r²SCAN run on Bi2PuO4Cl (P4/mmm, no. 123) finished: unit cell volume = 137.5 Å³, number of formula units Z = 1
EAM (force field) run on WPd4 (I4/m) finished: unit cell volume (Z = 2) = 155.5 Å³
HSE06 run on MgBe2N2 (P-3m1, no. 164) finished: unit cell volume = 37.60 Å³, number of atoms in the cell = 5, volume per atom = 7.520 Å³
r²SCAN run on CaF2-type cobalt disilicide finished: unit cell volume = 151.5 Å³, number of formula units Z = 4, volume per atom = 12.63 Å³
r²SCAN run on EuMg2Au (Cmcm, no. 63) finished: unit cell volume (Z = 4) = 394.8 Å³
SevenNet-0 (machine-learned potential) run on C14 NbCr2 finished: unit cell volume = 168.7 Å³, number of formula units Z = 4
r2SCAN+U run on alpha-VO(SO4) (P4/n) finished: unit cell volume = 154.6 Å³, number of atoms in the cell = 14
PBE run on PrDy2CrS6 (Cmc21, no. 36) finished: unit cell volume (40 atoms) = 949.2 Å³, volume per atom = 23.73 Å³